Computed values

Ba3Pt2Zn9 (Immm) / r2SCAN / CIELAB lightness 77 / CIELAB a* (+ red, − green) 4 / CIELAB b* (+ yellow, − blue) 4 / CIE 1976 a,b chroma 6
RbSO₄F (#2) / r2SCAN / single-crystal elastic constant C24 2.3 GPa / single-crystal elastic constant C25 3.3 GPa / single-crystal elastic constant C26 3.6 GPa / single-crystal elastic constant C34 0.8 GPa / single-crystal elastic constant C35 3.4 GPa / single-crystal elastic constant C36 0.0 GPa
MgZnNiTi3O9 (P3) / r2SCAN+U / E_form -2.8 eV/atom
amorphous Si₆₇C₂₂N₁₁ (2.581 g/cm3) / r2SCAN with HSE06's shift (remark: a learned potential made the glass; this method failed a lab check: refractive index) / n (λ = 633 nm) 3.478
SrCaCuAl (R3m) / r2SCAN+rVV10 / E_form -0.1 eV/atom
Pt₇ScGe₂ (#139) / r2SCAN / ε_2^inter(0.5 eV) 61 / ε_2^inter(0.75 eV) 43 / ε_2^inter(1 eV) 24 / ε_2^inter(1.25 eV) 22 / ε_2^inter(1.5 eV) 25 / ε_2^inter(2 eV) 29
ordered Hf₀.₈₇₅Ti₀.₁₂₅O₂ (#1) / r2SCAN / E(VB) − E(VB−1) 0.04 eV
Au₂FeZr₅ (#55) / r2SCAN / volume 20 Å³ per atom
FeV₅ (#65) / r2SCAN / EFG tensor eigenvalue V_zz for Fe 1.94 ×10²¹ V/m² / asymmetry parameter η of the Fe EFG tensor 0.39
SnNb₁₂Sb₃ (#47), 121Sb Mössbauer effect / r2SCAN / mean isomer shift δ with respect to InSb 3.27 mm/s
Fd-3m MgSc2S4(100) on Pnma BaCO3(101) / r2SCAN+rVV10 / work of separation 0.869 J/m^2 / smallest cross-interface atomic separation 2.05 Å / interface dipole Δ 2.22 eV
VNb₂C₂ (#166) / r2SCAN / E_form -0.6 eV/atom
BiSiTe₃ (#162), Va(Si) center, defect formation energy minimized over growth conditions / r2SCAN+rVV10 with HSE06 band edges (remark: further charges may be stable) / defect formation energy with E_F halfway between the VBM and CBM 0.66 eV
FeCu₂SiSe₄ (#121), 600 K / r2SCAN / phonon frequency below which 50% of the heat is carried 31 cm^-1 / phonon frequency below which 90% of the heat is carried 81 cm^-1
ZrZnBa₂Se₅ (#36) / r2SCAN+rVV10 / electron DOS effective mass 0.97 m_0 / electron effective density of states (Nc) at 300 K 2.4e+19 cm^-3 / energy separation to the next conduction band 0.18 eV / hole effective mass 1.3 m_0 / valence-band density-of-states effective mass 1.5 m_0 / effective density of states in the valence band at 300 K 4.4e+19 cm^-3
Sc3Ag (Imma) / r2SCAN / average net Bader charge per Ag atom -2.83 e